Simulation summary

[r2SCAN with HSE06 band edges] BaSrMgSi2O7 (space group P2_1), N_O, site 2a at 0.35 0.33 0.74, in the growth that favours it most: formation energy (EF = Eg/2) = 1.72 eV
[DFT-r2SCAN] Y4NiPt3 (space group Pm): unscreened Drude plasma energy = 3.67 eV, smallest eigenvalue of the unscreened plasma frequency tensor = 2.91 eV, lowest plasmon energy ħω_pl = 12.84 eV, plasmonic quality factor −ε1/ε2 at 633 nm = 0.09, solar energy absorption of an opaque layer = 43 %, visible light transmission (VLT) through a 10 nm film = 29 %
[DFT-r2SCAN] Ca2VO4 (space group I4/mmm): mean atomic volume = 12 A^3/atom
[r2SCAN+U and HSE06] AlCrMoO6 (space group P4_2nm): high-frequency dielectric constant ε∞ = 5.64, ε_ionic = 16.3, refractive index n = 2.37, birefringence = 0.110, sub-bandgap reflectance = 0.166, electronic polarizability αe = 13.0 Å³ per formula unit